First-principles data

According to DFT-PBEsol, cubic HfPdAgAl (space group F4̄3m) has a conventional cell volume (16 atoms) of 266.1 Å³.
At the SevenNet-0 (machine-learned potential) level, tetragonal Zr₄NiZn₃ (space group P4/mmm) shows a cell volume of 144.6 Å³ and a number of atoms in the cell of 8.
At the MACE-MPA-0 (machine-learned potential) level, trigonal TiSiC₂ (space group P3m1) shows a unit-cell volume (16 atoms) of 189.2 Å³.
According to DFT-r2SCAN, monoclinic Y₈Sc₂₃VO₄₈ (space group P2) has a volume of the unit cell of 1006 Å³ and a number of atoms in the cell of 80.
At the r2SCAN+D3(BJ)-ATM level, trigonal Mg₄SiGeO₈ (space group P3m1) shows a unit cell volume of 148.4 Å³ and a number of formula units Z of 1.
At the r2SCAN+D4 level, anti-CdI2-type Ti2O (space group P-3m1) shows a cell volume of 36.12 Å³ and a number of formula units Z of 1.
At the SevenNet-0 (machine-learned potential) level, Ac4Cd4AsP3O4 (space group I4mm) shows a unit cell volume of 694.7 Å³ and a number of atoms in the cell of 32.
At the r2SCAN+rVV10 level, NiAs-type LaI shows a cell volume (4 atoms) of 131.2 Å³.
According to r2SCAN+rVV10, tetragonal AgHg₂InSe₄ (space group I4̄2m) has a cell volume of 452.8 Å³ and a number of atoms in the cell of 16.
According to DFT (LDA), hexagonal ZrC₂ (space group P6/mmm) has a cell volume (Z = 1) of 26.97 Å³.
According to DFT-HSE06, tetragonal AgZn₂Al (space group I4̄m2) has a unit cell volume of 128.1 Å³ and a number of formula units Z of 2.
According to PET-OMat-S+D3(BJ) (machine-learned potential), monoclinic MgCdCu₄Si₂Se₈ (space group Pm) has a volume of the conventional unit cell of 349.0 Å³ and a number of atoms in the cell of 16.
At the DFT-r2SCAN level, tetragonal SrNi₂P₂ (space group I4/mmm) shows a unit-cell volume of 167.8 Å³, a number of atoms in the cell of 10 and a volume per atom of 16.78 Å³.
At the MACE-MPA-0 (machine-learned potential) level, monoclinic Zn₆SnS₃Se₄ (space group Cm) shows a volume of the unit cell (Z = 2) of 786.3 Å³.
At the DFT-HSE06 level, tetragonal Zn₂SiGeSb₄ (space group I4̄) shows a unit-cell volume of 449.9 Å³ and a number of formula units Z of 2.
According to DFT-PBEsol, rhombohedral Mo₁₅Sn₂Se₁₉ (space group R3̄c) has a unit cell volume (hexagonal axes) of 4592 Å³ and a number of formula units Z of 6.
At the DFT-r2SCAN level, tetragonal TiMoN₂ (space group I4₁/amd) shows a conventional cell volume (Z = 4) of 156.4 Å³ and a volume per atom of 9.775 Å³.
According to DFT-r2SCAN, orthorhombic Tb₂Ni₂In (space group Cmmm) has a volume of the conventional unit cell of 203.3 Å³, a number of formula units Z of 2 and a volume per atom of 20.33 Å³.
According to r2SCAN+U, CoAl3O6 (space group R32) has a cell volume (hexagonal axes, 60 atoms) of 510.0 Å³.
According to SevenNet-l3i5 (machine-learned potential), θ-Al₂O₃ (space group C2/m) has a volume of the conventional unit cell of 192.9 Å³, a number of formula units Z of 4 and a volume per atom of 9.645 Å³.
At the DFT-r2SCAN level, berlinite (AlPO₄) (space group P3₁21) shows a unit cell volume of 232.0 Å³ and a number of formula units Z of 3.
According to DFT-r2SCAN, IrPd12Pt12Cu7 (space group Pm-3m) has a cell volume (Z = 1) of 458.6 Å³.
According to DFT-r2SCAN, tetragonal CaSiP₂ (space group I4̄2d) has a unit cell volume of 346.4 Å³, a number of atoms in the cell of 16 and a volume per atom of 21.65 Å³.
According to HSEsol, cubic Laves phase ZrFe₂ has a volume of the conventional unit cell of 364.1 Å³, a number of formula units Z of 8 and a volume per atom of 15.17 Å³.
At the MEAM (force field) level, tetragonal Mn₂FeNi (space group P4mm) shows a unit cell volume of 47.84 Å³ and a number of formula units Z of 1.
According to DFT-r2SCAN, TiNb2Au9 (space group P-3m1) has a conventional cell volume (12 atoms) of 214.8 Å³.
At the PBE+D3(BJ) level, hexagonal MgIn₂SiO₆ (space group P6̄m2) shows a volume of the unit cell of 115.1 Å³ and a number of atoms in the cell of 10.
According to DFT-PBEsol, tetragonal AlNbO₄ (space group P4̄m2) has a unit cell volume of 58.32 Å³ and a number of formula units Z of 1.
According to r2SCAN+rVV10, cubic GeSi₃Te₄ (space group Pm3̄m) has a cell volume V of 196.3 Å³ and a number of formula units Z of 1.
According to DFT-r2SCAN, rhombohedral Li₂Ga₂Al (space group R3̄m) has a conventional cell volume (hexagonal axes) of 239.4 Å³ and a number of formula units Z of 3.
At the DFT-HSE06 level, KBa2SbO (space group C2/m) shows a unit cell volume of 307.1 Å³, a number of formula units Z of 2 and a volume per atom of 30.71 Å³.
At the revPBE+D3 level, 3R-ZrCl2 (space group R3m) shows a unit cell volume (hexagonal axes) of 184.8 Å³ and a number of formula units Z of 3.